Calculations on Al4CoLa [Pmma] with DFT (r2SCAN) yield an electrical resistivity at 300 K of 60.0 μΩ·cm.
Calculations on ZrSeS [P3m1] with HSE06 + spin-orbit coupling yield a S_undoped(900 K) of 2 uV/K.